Simulation summary

| crystal | symmetry | system | theory | result |
|---|---|---|---|---|
| Ba2 Cd6 Sn3 | P-62m | - | phonons alone in r2SCAN, at 300 K | mean free path of conduction electrons at 300 K with the r2SCAN meta-GGA 4.3 nm |
| Bi1 Pb1 Pd2 | Cm | - | r²SCAN | 4d-projected electron count per Pd site in the occupied bands 9.4; palladium 4d band centre (filled states only, Fermi level at zero) -2.90 eV; 6s-projected electron count per Pb site in the occupied bands 1.7; lead 6s band centre (filled states only, Fermi level at zero) -8.34 eV; 6p-projected electron count per Pb site in the occupied bands 2.3; lead 6p band centre (filled states only, Fermi level at zero) -3.13 eV |
| Au3 Pd1 Sr2 Zn4 | P-4m2 | - | r²SCAN | C_abs/V of a small sphere in water (400–700 nm) 25 μm²/μm³; C_abs/V of a small sphere in water (700–1350 nm) 4.1 μm²/μm³ |
| PF3 (phosphorus trifluoride) | Pa-3 | element: P | the Bethe-Salpeter equation for an X-ray absorption spectrum (on r2SCAN's bands) | BSE-calculated cross-section σ at the first peak of the phosphorus K-edge NEXAFS spectrum 1.23 Mb |
| ordoñezite (zinc antimonate) | - | Sb-site vacancy, at the defect's most favorable μ limit | r2SCAN with HSE06 band edges | formation energy (charge 0, Fermi level at VBM) 9.50 eV; formation energy (charge -1, Fermi level at VBM) 11.60 eV; formation energy (charge -2, Fermi level at VBM) 14.46 eV; formation energy (charge -3, Fermi level at VBM) 17.05 eV; formation energy (charge -4, Fermi level at VBM) 19.98 eV; formation energy (charge -5, Fermi level at VBM) 23.35 eV |
| BaSr2RhBO2N | P4/nmm | - | r2SCAN+rVV10 | D_calc 5.91 g/cm3; cohesive energy per atom 5.52 eV/atom; total density of states (TDOS) at EF 0.134 per eV per atom |
| Al4 Tb1 (100) | Imma | Al4 Tb1-terminated, with Al4 Tb1 beneath | r²SCAN | work function Φ 3.99 eV |
| BaSrAsI | R3m | - | MACE-MPA-0 (machine-learned potential) | softest optical mode frequency at q = 0 (negative if unstable) 51.31 cm-1 |